First-principles data

With HSE06 with spin-orbit coupling, we obtain for 1T-TiSeS (P3m1) a narrowing of HSE06's band gap by spin-orbit coupling of 0.00 eV. With HSE06 with spin-orbit coupling, we obtain for ordered BaMg0.5Zn1.5Bi2 (C222) a narrowing of HSE06's band gap by spin-orbit coupling of 0.00 eV.